Calculated properties

1. CrPt5 [Cmmm]: DFT-r2SCAN magnetic moment 0.00 μB per formula unit